Calculations on CmHTe [P6̄m2] with r²SCAN yield a net moment of 0.00 μB per formula unit.
With r²SCAN, we obtain for BaLaCuCmO₅ [Cmmm] a net moment of 0.00 μB per formula unit.
With r²SCAN, we obtain for Li2La3CmSb2O12 [P1] a net moment of 7 μB per formula unit and a magnetisation of 0.32 T.
With r²SCAN, we obtain for CmMnAsO [P4/nmm] a net moment of 0.00 μB per formula unit.
Calculations on Ra₂ScCmO₆ [Fm3̄m] with r²SCAN yield a net moment of 5 μB per formula unit, a magnetisation of 0.37 T and a spin polarisation at Fermi level of 100 %.